{"compound": "rock salt TbN (210)", "system": "TbN termination above TbN, from the bulk band edges", "method": "r²SCAN", "remark": "4f levels left out", "surface ionization energy [eV]": 3.33}
{"compound": "AlLaBaTe₄ (001)", "space_group": "P2₁/m, no. 11", "system": "Ba termination above Te, from the bulk band edges", "method": "r2SCAN+rVV10", "surface ionization energy [eV]": 3.15}